First-principles data

Task: estimate the Boltzmann equation in r²SCAN result for monoclinic GaCuTeS (Cc).
Answer: r2SCAN coherence fraction κ_C/(κ_P + κ_C) at room temperature 0.97 %, max/min LTC anisotropy at room temperature (DFT-r2SCAN + BTE) 1.28, minimum principal component of κ_ph(300 K) from the BTE at the r²SCAN level 6.98 W/(m·K), mean relative phonon linewidth at room temperature (r2SCAN) 1.9 % and average lattice thermal conductivity at room temperature from the Boltzmann transport equation with r2SCAN 7.95 W/(m·K)